When AgCuGa₄ [P4/mmm, no. 123] is calculated with PBEsol, the volume of the conventional unit cell is 103.8 Å³, the number of atoms in the cell is 6 and the volume per atom is 17.29 Å³.